First-principles data

CaYRh2Ga intermetallic in Imm2 by r²SCAN → calculated energy band gap 0.00 eV
LaPdGe (lanthanum palladium germanide) in P-6m2 by r²SCAN → calculated energy band gap 0.00 eV
HgBe3S2Se2 in Pmm2 by LAK → calculated energy band gap 1.86 eV
hexagonal MoSi2, -1.5% uniaxial strain along [0001] by r²SCAN (remark: doubtful: the gap is so narrow that the bands may be crossed or inverted) → calculated energy band gap 0.13 eV
YNbSn intermetallic in P4/nmm, (100) surface plane, 10.4 Å film by r²SCAN → calculated energy band gap 0.00 eV
CdCu2S3SiTe in Cm by HSE → calculated energy band gap 1.73 eV
CaZnAsBr in R-3m by r2SCAN+rVV10 → calculated energy band gap 1.25 eV
AsCu2SSe2 in Cmc2_1 by HSE → calculated energy band gap 0.00 eV
N3SbTh3 in C2/m by HSE → calculated energy band gap 1.21 eV
In2AlN3 (indium aluminum nitride) in P-3m1 by HSE → calculated energy band gap 2.27 eV
OSb2Sr3 in P-62m by HSE06 with spin-orbit coupling → calculated energy band gap 0.00 eV
NbSbO4 in Pna21 by r²SCAN → calculated energy band gap 2.99 eV; vs measured: band gap 3.12 eV (powder)